Calculated properties

| Crystal | Symmetry | Case | Functional | Result |
|---|---|---|---|---|
| POF2 | P21, monoclinic | - | DFT-HSE06 | calculated band gap 6.98 eV |
| BaCd2P2 | P-3m1, trigonal | (11-20) biaxial strain, ε = +1% | DFT-PBE | hole eff. mass (directional harmonic avg.) 0.164 m0; E(ε) − E(0) 1.640 meV per atom; ⟨σ∥⟩ (tension positive) 1.037 GPa |
| Rb2PtH3Br3 | P31m, trigonal | - | DFT-r2SCAN | ΔEf -0.95 eV atom⁻¹ |
| YIrP | I41md | - | DFT-r2SCAN | ΔEf -1.34 eV atom⁻¹ |
| Nb2GeH2 | I4/mmm, tetragonal | - | linear response in PBEsol | λep 0.70 |
| MoGeSi | P4/nmm | - | DFT-r2SCAN | volume per atom 14.2 Å³ per atom |
| TiMnRuSb | F-43m, cubic | - | DFT-r2SCAN | volume per atom 14.5 Å³ per atom |
| GaAl(BO3)2 | P2/c | - | DFT-HSE06 | calculated minimum direct band gap 7.05 eV; mass density 4.32 g/cm^3; decomposition energy ΔEd (compound minus competing phases) 16 meV per atom |
| HfSi | Cmcm | - | r2SCAN, from the Fermi surface | average plasma frequency 3.87 eV |
| Zr2CS MAX phase | - | - | r2SCAN+rVV10 | flat-surface solar absorptance 46 %; plasmonic quality factor −ε1/ε2 at 1550 nm 0.00; reflectivity R(λ = 1550 nm) 65 %; ΔR between polarizations at 1550 nm 7 points |
| KPbO(BO3) | P21/m, monoclinic | - | DD-r2SCANH with spin-orbit coupling | minimum direct energy gap less the fundamental gap with the dielectric-dependent hybrid DD-r²SCANH 0.13 eV |
| K2Te | Fm-3m | - | DFT-PBEsol | G_VRH 6.97 GPa; modulus of elasticity (Hill average) 18.00 GPa; C11 24.19 GPa; C12 9.49 GPa; C44 6.73 GPa |